compound, space group, theory, polar optical phonon (POP) fraction of intrinsic hole scattering at 600 K [%], "ratio of the maximum p-type power factor along the best axis to the worst-axis power factor at the same carrier concentration (AMSET, 600 K)", "p-type PF_max (AMSET, best axis, 600 K) [μW/(cm K²)]", "σ (p = 10¹⁹ cm⁻³, 600 K, AMSET) [S/cm]", μ_p from AMSET at 600 K and 10¹⁹ holes/cm³ [cm²/(V s)]
Cu2BeSiSe4, I-42m, "AMSET without the carriers' screening of phonons (r²SCAN's bands fitted to HSE06's, with spin-orbit coupling)", 96, 1.2, 18.8, 47, 29